At the PET-OMAD-S (machine-learned potential) level, Sc2Au3Ag (space group P4mm) shows a conventional cell volume of 106.9 Å³ and a number of atoms in the cell of 6.

At the r²SCAN+rVV10 level, KBaFeS4 (space group Pnma) shows a conventional cell volume (Z = 4) of 705.9 Å³ and a volume per atom of 25.21 Å³.

According to SevenNet-0 (machine-learned potential), Ta4NbMo7 (space group I4/mmm) has a conventional cell volume (24 atoms) of 403.1 Å³.

According to PBE, CaTlGa (space group P-6m2) has a conventional cell volume (Z = 2) of 153.7 Å³.